Computed values

Compound; Symmetry; Functional; Remark; Adsorption energy of C less that of CH3 by RPBE [eV]
CsPt4Ge4; I4/m; RPBE; +2.98 eV on another face; 3.58